Compound & Symmetry & Theory & Result \\
\hline
TlNbO(P$_{2}$O$_{7}$) & #14 & r2SCAN & single-crystal elastic constant C46 7.1 GPa \\
Sr3Au8 & Immm & r2SCAN & single-crystal elastic constant C11 56.5 GPa; single-crystal elastic constant C12 47.7 GPa; single-crystal elastic constant C13 49.7 GPa; single-crystal elastic constant C22 104 GPa; single-crystal elastic constant C23 91.3 GPa; single-crystal elastic constant C33 124 GPa \\
MgZnSe2 & P3m1 & r2SCAN+rVV10 and r2SCAN & single-crystal elastic constant C11 87.9 GPa; single-crystal elastic constant C12 45.8 GPa; single-crystal elastic constant C13 37.9 GPa; single-crystal elastic constant C33 103 GPa; single-crystal elastic constant C44 17.0 GPa; single-crystal elastic constant C14 -0.6 GPa \\
intermetallic LaPd$_{8}$Al$_{4}$ & #139 & r2SCAN & single-crystal elastic constant C11 229 GPa; single-crystal elastic constant C12 124 GPa; single-crystal elastic constant C13 92.9 GPa; single-crystal elastic constant C33 219 GPa; single-crystal elastic constant C44 36.4 GPa; single-crystal elastic constant C66 62.7 GPa \\
intermetallic Ca$_{8}$AgSn$_{2}$ & #12 & r2SCAN & single-crystal elastic constant C46 0.8 GPa \\
tantalum gallium carbide (Ta$_{4}$GaC$_{2}$) & #63 & r2SCAN & single-crystal elastic constant C44 98.3 GPa; single-crystal elastic constant C55 159 GPa; single-crystal elastic constant C66 193 GPa \\
Pb$_{3}$O$_{2}$I$_{2}$ & #62 & r2SCAN+rVV10 & single-crystal elastic constant C11 36.4 GPa; single-crystal elastic constant C12 18.1 GPa; single-crystal elastic constant C13 14.6 GPa; single-crystal elastic constant C22 76.2 GPa; single-crystal elastic constant C23 18.6 GPa; single-crystal elastic constant C33 27.3 GPa \\
intermetallic LaTi$_{2}$Rh$_{2}$ & #139 & r2SCAN & single-crystal elastic constant C11 166 GPa; single-crystal elastic constant C12 108 GPa; single-crystal elastic constant C13 94.2 GPa; single-crystal elastic constant C33 137 GPa; single-crystal elastic constant C44 21.8 GPa; single-crystal elastic constant C66 33.4 GPa \\
La$_{3}$Si$_{2}$O$_{7}$Cl$_{3}$ & #4 & r2SCAN & single-crystal elastic constant C46 -3.1 GPa \\
intermetallic ScTi$_{2}$Ni$_{9}$ & #123 & r2SCAN & single-crystal elastic constant C11 271 GPa; single-crystal elastic constant C12 158 GPa; single-crystal elastic constant C13 153 GPa; single-crystal elastic constant C33 276 GPa; single-crystal elastic constant C44 124 GPa; single-crystal elastic constant C66 127 GPa \\
1T-Li$_{2}$NiO$_{2}$ & - & r2SCAN+U & single-crystal elastic constant C11 255 GPa; single-crystal elastic constant C12 90.8 GPa; single-crystal elastic constant C13 75.0 GPa; single-crystal elastic constant C33 188 GPa; single-crystal elastic constant C44 95.8 GPa; single-crystal elastic constant C14 -14.8 GPa \\
Rb2NiF4 & I4/mmm & r2SCAN+U & single-crystal elastic constant C11 96.9 GPa; single-crystal elastic constant C12 30.4 GPa; single-crystal elastic constant C13 25.3 GPa; single-crystal elastic constant C33 81.0 GPa; single-crystal elastic constant C44 12.5 GPa; single-crystal elastic constant C66 32.4 GPa \\
Ta2PdSe6 & C2/m & r2SCAN+rVV10 & single-crystal elastic constant C46 -5.6 GPa \\
CuInTeS & #9 & r2SCAN+rVV10 & single-crystal elastic constant C46 0.1 GPa \\
intermetallic ZrNi$_{2}$ & #63 & r2SCAN & single-crystal elastic constant C44 17.6 GPa; single-crystal elastic constant C55 110 GPa; single-crystal elastic constant C66 61.0 GPa \\
intermetallic PdPtAuSn & #119 & r2SCAN & single-crystal elastic constant C11 173 GPa; single-crystal elastic constant C12 159 GPa; single-crystal elastic constant C13 168 GPa; single-crystal elastic constant C33 187 GPa; single-crystal elastic constant C44 40.6 GPa; single-crystal elastic constant C66 4.8 GPa \\
Ca3AgGa3 & C2/m & r2SCAN & single-crystal elastic constant C44 30.3 GPa; single-crystal elastic constant C55 18.2 GPa; single-crystal elastic constant C66 27.4 GPa; single-crystal elastic constant C15 -5.3 GPa; single-crystal elastic constant C25 3.8 GPa; single-crystal elastic constant C35 3.6 GPa \\
intermetallic GdIr$_{2}$ & #227 & r2SCAN & single-crystal elastic constant C11 301 GPa; single-crystal elastic constant C12 163 GPa; single-crystal elastic constant C44 105 GPa \\
Y$_{4}$ZnSe$_{2}$S & #10 & r2SCAN & single-crystal elastic constant C46 21.6 GPa \\
intermetallic Ag$_{2}$AuZn$_{5}$ & #139 & r2SCAN & single-crystal elastic constant C11 152 GPa; single-crystal elastic constant C12 74.9 GPa; single-crystal elastic constant C13 109 GPa; single-crystal elastic constant C33 117 GPa; single-crystal elastic constant C44 58.6 GPa; single-crystal elastic constant C66 33.7 GPa \\
La$_{2}$OSe$_{2}$ & #62 & r2SCAN+rVV10 & single-crystal elastic constant C11 71.5 GPa; single-crystal elastic constant C12 41.9 GPa; single-crystal elastic constant C13 34.5 GPa; single-crystal elastic constant C22 127 GPa; single-crystal elastic constant C23 46.8 GPa; single-crystal elastic constant C33 128 GPa \\
intermetallic Ca$_{3}$GaSn$_{3}$ & #12 & r2SCAN & single-crystal elastic constant C46 -9.9 GPa \\
Sc2Zr & C2/c & r2SCAN & single-crystal elastic constant C46 1.2 GPa \\
intermetallic Zr$_{4}$Rh & #87 & r2SCAN & single-crystal elastic constant C16 13.5 GPa \\